Simulation summary

When La4SbSe3 (Cmmm, #65) is calculated with r2SCAN+rVV10, the 5d orbital population per La atom (occupied states) is 2.1, the 4f orbital population per La atom (occupied states) is 0.2, the centroid of the occupied La 4f PDOS (E_F = 0) is -2.19 eV, the 5s orbital population per Sb atom (occupied states) is 1.4, the centroid of the occupied Sb 5s PDOS (E_F = 0) is -9.39 eV and the 5p orbital population per Sb atom (occupied states) is 3.7. When Mg migration by the vacancy mechanism in Mg2CdS3 (Fdd2) (charge: 2, path: the easiest) is calculated with r2SCAN on a learned potential's paths, the migration energy barrier is 0.81 eV. When amorphous Zr71Sr20Hf9 oxide is calculated with r2SCAN+rVV10 (remark: a learned potential made the glass), the volumetric mass density is 5.479 g/cc, the E is 113.706 GPa, the mean number of nearest neighbours around a cation is 6.384, the average bond length is 2.218 Å and the energy of formation ΔE_f is -3.616 eV/atom. We ran r2SCAN meta-GGA on GaYb (Pm-3m, #221) (remark: without LO-TO splitting) and found that its highest phonon wavenumber at q = 0 (without LO–TO splitting) is 135 cm^-1. When C14H14CuN4O8 (P-1, #2) is calculated with HSE06 hybrid DFT, the largest magnitude of the magnetisation integrated over one Cu-centred atomic sphere is 0.73 Bohr magnetons. We ran r2SCAN meta-GGA on CaBaSe2O6 (R-3, #148) and found that its lowest zone-center optical phonon frequency (negative if imaginary) is 69.57 cm^-1. When MoNCl3 (P-1, #2) is calculated with r2SCAN+rVV10, the hole density-of-states effective mass is 9.0 m0, the effective density of states in the valence band at 300 K is 6.8e+20 per cm³ and the energy offset between the first and second valence bands is 0.00 eV. We ran r2SCAN+rVV10 on GaLa3Sb (P2_1/m, #11) and found that its single-crystal elastic constant C46 is 2.1 GPa. When CrAuF7 (P-1, #2) is calculated with r2SCAN+U+rVV10, the mean atomic volume is 12.6 Å^3/atom. When TaSnScO6 (P4_2nm, #102) is calculated with r2SCAN meta-GGA, the m_e* is 1.00 m0. When K3O (C2/m, #12) is calculated with r2SCAN+rVV10, the cohesive energy is 2.29 eV/atom and the ρ_calc is 1.39 g/cc. When YPt4Zn8 (I4/mmm) is calculated with r2SCAN meta-GGA, the mean Bader atomic volume of yttrium is 15.5 Å^3, the mean Bader atomic volume of platinum is 20.6 Å^3 and the mean Bader atomic volume of zinc is 13.4 Å^3. When In7Cu5Ca (Imm2, #44) is calculated with r2SCAN meta-GGA, the worst-axis ρ_0λ is 17.9 ×10⁻¹⁶ Ω m². When AuNi2Y3 (P4/mmm, #123) (with the lattice vectors of Y3Ni2Cu) is calculated with r2SCAN meta-GGA, the lowest zone-center optical phonon frequency (negative if imaginary) is 53.23 cm^-1. We ran DFT (PBEsol) on Sr2CdS3 (Immm) and found that its m_e* is 0.25 m0. When Ca4SiP4 (P4_2/nmc, #137) is calculated with r2SCAN shifted to the HSE06 gap, the n_∞ is 2.83, the high-frequency dielectric constant is 8.02, the n(589 nm) is 3.38, the optical anisotropy Δn in the long-wavelength limit is 0.049, the birefringence value (Δn) at λ = 589 nm is 0.191 and the absorption threshold for vertical transitions at α = 1 μm⁻¹ is 1.81 eV. When GaFeSc (Imma, #74) is calculated with r2SCAN meta-GGA, the worst-axis ρ_0λ is 20.3 ×10⁻¹⁶ Ω m² and the degree of spin polarization of the current is 59 %. When the (100) surface of MgAl2GeN4 (I-42m) (9.0 Å film) is calculated with DFT-LDA, the conduction band minimum below the vacuum level is 6.16 eV. We ran r2SCAN meta-GGA on Au5Ag3 (P-1, #2) and found that its heat of formation is -0.06 eV/atom. When ThCu4Si3 (P4/mmm) is calculated with r2SCAN meta-GGA, the plasma frequency is 5.04 eV, the v_F,rms is 7.74 ×10⁵ m/s, the electrical resistivity times electron MFP is 15.5 ×10⁻¹⁶ Ω m², the smallest intraband plasma frequency is 3.66 eV, the maximum plasma frequency is 5.61 eV and the resistivity scaling figure of merit ρλ for the best axis is 12.8 ×10⁻¹⁶ Ω m². When the Li2Si3O7(001) surface (Pbcm, #57) is calculated with r2SCAN meta-GGA, the surface energy σ is 0.44 J/m^2. We ran r2SCAN meta-GGA on Mg15La (P-6m2, #187) and found that its lightness in the CIE L*a*b* color space is 93, its redness (a*) is 0.00, its CIELAB yellow-blue coordinate b* is -1 and its metric chroma C*_ab is 1. When CoLiBr2F (Amm2, #38) is calculated with r2SCAN+U, the largest atomic magnetic moment is 2.62 Bohr magnetons, the volume magnetization μ_0M is 0.00 T and the ferromagnetic stabilization energy relative to the lowest competing magnetic order is -1 meV per magnetic atom. We ran r2SCAN+rVV10 on the SnBeSb2(101) surface (I-42d, #122) (terminated by Sn over Sb, from the bulk band edges) and found that its conduction band minimum below the vacuum level is 4.24 eV. We ran r2SCAN+U on Os2CoBa4O12 (R-3m, #166) and found that its main component V_zz of the EFG tensor at Co is 9.31 ×10²¹ V/m², its η_Q(Co) is 0.00, its magnitude of C_Q(Co) is 94.6 MHz and its max. NQR freq. (Co) is 20.3 MHz. When CuSe2 on GaN(10-10) is calculated with r2SCAN meta-GGA, the interfacial energy γ is 1.09 J/m^2. We ran r2SCAN+rVV10 on SrBaNa2Br6 (R3, #146) and found that its effective hole mass parallel to the ab plane is 9.7 m0 and its hole effective mass along [001] is 2.6 m0. When Ag3LaP2S8 (C2/c, #15) is calculated with r2SCAN meta-GGA, the bulk modulus is 38 GPa. When an atomically thin sheet of Bi2ScSbTe6 (Pm, #6) (2-layer stack) is calculated with MGGAC, the theoretical band gap is 0.90 eV. When AlGa5N2Sb4 (P3m1, #156) is calculated with DFT (PBEsol), the near-Fermi-level density of states (DOS, window half-width ≈ 0.4 eV) is 0.165 states/eV per atom. We ran r2SCAN+rVV10 on TaCs2Br4F2 (C2/m, #12) and found that its Ta spin moment magnitude (with SOC) is 0.32 Bohr magnetons. We ran r2SCAN meta-GGA on Sn3Au4Ba2Sb (P-4m2, #115) and found that its 5p orbital population per Sn atom (occupied states) is 3.1, its centroid of the occupied Sn 5p PDOS (E_F = 0) is -2.79 eV, its 5s orbital population per Sb atom (occupied states) is 1.8, its centroid of the occupied Sb 5s PDOS (E_F = 0) is -9.37 eV, its 5p orbital population per Sb atom (occupied states) is 3.7 and its centroid of the occupied Sb 5p PDOS (E_F = 0) is -3.25 eV.